{"compound": "scandium selenide Sc₂Se₃", "space_group": "No. 70", "system": "point defect As_Se, Wyckoff site 32h, x = 0.12, y = 0.37, z = 0.21, growth conditions giving the lowest defect formation energy", "method": "r²SCAN with HSE06 band edges", "remark": "further charges may be stable", "formation energy for E_F in the middle of the band gap [eV]": 1.01}
{"compound": "Y₃O₄Br", "space_group": "No. 63", "system": "point defect C_O, Wyckoff position 8f (0, 0.27, 0.09), at the chemical potential limit most favorable to the defect", "method": "r²SCAN with HSE06 band edges", "remark": "further charges may be stable", "formation energy for E_F in the middle of the band gap [eV]": 3.44}
{"compound": "chalcopyrite AgGaS2", "space_group": "I-42d", "system": "Mg on Ga's site, in the growth that favours it most", "method": "r²SCAN with HSE06 band edges", "remark": "further charges may be stable", "formation energy for E_F in the middle of the band gap [eV]": 0.19}
{"compound": "thallium silver telluride TlAgTe", "space_group": "No. 62", "system": "point defect Vac_Ag, in the growth limit that most favours this defect", "method": "r²SCAN+rVV10 with HSE06 band edges", "formation energy for E_F in the middle of the band gap [eV]": -0.11}
{"compound": "Ag₆W₃O₈(TeO₃)₄", "space_group": "No. 15", "system": "point defect Sb_Te, 8f site at (0.23, 0.37, 0.65), in equilibrium with the host's decomposition products", "method": "r²SCAN with HSE06 band edges", "remark": "further charges may be stable", "formation energy for E_F in the middle of the band gap [eV]": 0.75}
{"compound": "copper zirconium telluride Cu₂ZrTe₃", "space_group": "No. 12", "system": "point defect Vac_Cu, 4i site, fractional coordinates 0.29, 0, 0.58, growth regime where this defect forms most readily", "method": "r²SCAN+rVV10 with HSE06 band edges", "formation energy for E_F in the middle of the band gap [eV]": 0.04}
{"compound": "1T-PtS₂", "system": "point defect Vac_Pt, in the growth limit that most favours this defect", "method": "r²SCAN+rVV10 with HSE06 band edges", "remark": "further charges may be stable", "formation energy for E_F in the middle of the band gap [eV]": 2.87}
{"compound": "LiBa2ReN4", "space_group": "P21/m", "system": "interstitial N, in the growth that favours it most", "method": "r²SCAN with HSE06 band edges", "formation energy for E_F in the middle of the band gap [eV]": 2.57}
{"compound": "BiInSe3", "space_group": "R3m", "system": "Se vacancy, site 3a at 0 0 0.82, in the growth that favours it most", "method": "r²SCAN+rVV10 with HSE06 band edges", "remark": "further charges may be stable", "formation energy for E_F in the middle of the band gap [eV]": 1.08}
{"compound": "wurtzite AlN", "space_group": "P63mc", "system": "interstitial Ti, in the growth that favours it most", "method": "r²SCAN with HSE06 band edges", "formation energy for E_F in the middle of the band gap [eV]": 6.78}
{"compound": "silver gold indium oxide AgAuIn₂O₄", "space_group": "No. 187", "system": "point defect Oᵢ, at the chemical potentials of the host's decomposition phases", "method": "r²SCAN with HSE06 band edges", "remark": "further charges may be stable", "formation energy for E_F in the middle of the band gap [eV]": 1.55}
{"compound": "zinc beryllium sulfide Zn₄BeS₅", "space_group": "No. 119", "system": "point defect N_S, Wyckoff 4f, x = 0, y = 0.5, z = 0.04, most favourable chemical potentials for this defect", "method": "r²SCAN with HSE06 band edges", "formation energy for E_F in the middle of the band gap [eV]": 1.59}